Q: What does r²SCAN+rVV10 with HSE06 band edges give for a V_Li center in C20H44Li2N4 (P-1)?
A: The (0/−1) CTL above the VBM is 1.63 eV and the (0/−1) CTL below the CBM is 2.70 eV.

Q: What does r²SCAN with spin–orbit coupling give for mobile electrons in ZrSrTeO6 (P-31c)?
A: The maximum PF/τ at room temperature is 7.4 ×10¹⁰ W/(m K² s), the maximum PF/τ at 600 K is 17 ×10¹⁰ W/(m K² s) and the maximum PF/τ at 900 K is 24 ×10¹⁰ W/(m K² s).

Q: What does HSE06 give for NiSc5Mg4 (P4/mmm)?
A: The B0 is 56 GPa.

Task: estimate the r2SCAN result for HgRbClF2 (P4/mmm).
Answer: mh* (ab plane) 1.4 m₀ and m*h,∥c 0.34 m₀

Q: What does r2SCAN give for LaScGa3 (Cmcm)?
A: The number of 4s electrons per gallium atom in filled states is 1.0, the Ga 4s-band center vs. EF (occupied states) is -6.49 eV, the number of 4p electrons per gallium atom in filled states is 2.4 and the Ga 4p-band center vs. EF (occupied states) is -2.24 eV.

Task: estimate the r2SCAN result for Yb3GeO (Pnma).
Answer: absolute value of the nuclear quadrupole coupling constant of oxygen 0.152 MHz and frequency of the uppermost O NQR line 0.045 MHz

Task: estimate the PBEsol result for In2Bi2S5O (P1) (-0.75% (010) biaxial strain).
Answer: energy difference ΔE with respect to the unstrained lattice 0.717 meV/atom and half-trace of the in-plane stress tensor (compression negative) -0.671 GPa

Q: What does r²SCAN+rVV10 shifted to the HSE06 gap give for In2TlKI4 (P2/m)?
A: The RI (long-wavelength limit) is 2.32, the electronic part of the relative permittivity (εel) is 5.39, the real part of the complex refractive index at 589 nm is 2.55, the birefringence in the long-wavelength limit is 0.002, the optical birefringence at 589 nm is 0.008 and the direct optical absorption onset E_onset at 1 μm⁻¹ is 2.42 eV.

Task: estimate the r2SCAN result for V2Ir9Pt (P4/mmm).
Answer: average QTAIM atomic volume of V 8.4 Å3, average QTAIM atomic volume of Ir 15.2 Å3 and average QTAIM atomic volume of Pt 14.8 Å3

Q: What does r2SCAN give for AgB3O5 (Pna2_1) (remark: signs depend on the cell's orientation)?
A: The electronic contribution to the Pockels coefficient r51 is 0.55 pm/V, the electronic contribution to the Pockels coefficient r13 is 0.52 pm/V, the electronic contribution to the Pockels coefficient r33 is 0.38 pm/V, the electronic contribution to the Pockels coefficient r42 is -0.28 pm/V and the electronic contribution to the Pockels coefficient r23 is -0.26 pm/V.

Task: estimate the r²SCAN+rVV10 result for PbSrBr4 (C2/m).
Answer: effective mass of holes in a direction inclined at 5° to [10−1] 0.87 m₀, mh* (∥ b) 1.1 m₀ and hole eff. mass (24° from ab-plane normal) 3.2 m₀

Q: What does HSE06 give for a H_i center in ordered InAs0.5P0.5 (I-42d)?
A: The (+1/0) CTL above the VBM is 0.91 eV and the (+1/0) CTL below the CBM is 0.00 eV.

Q: What does r2SCAN give for Pd4S (P-42_1c) (300 K)?
A: The 100 × F_cubic/F_harmonic at classical thermal displacements is 24, the four-phonon scattering as a percentage of all scattering of heat-carrying phonons is 13 and the tunnelling contribution as a percentage of thermal conductivity is 21.

Task: estimate the r2SCAN result for Ir2RhHf3 (P4/mmm).
Answer: resistivity × MFP, worst axis 16.3 ×10⁻¹⁶ Ω m²

Task: estimate the r²SCAN+rVV10 result for CrK3S4 (Fmm2).
Answer: resistivity × MFP, worst axis 108 ×10⁻¹⁶ Ω m² and spin polarization of the current 100 %

Q: What does r²SCAN+rVV10 give for C18H30O24Zn3 (C2)?
A: The average QTAIM atomic volume of Zn is 8.9 Å3, the average QTAIM atomic volume of H is 2.5 Å3, the average QTAIM atomic volume of C is 7.9 Å3 and the average QTAIM atomic volume of O is 16.5 Å3.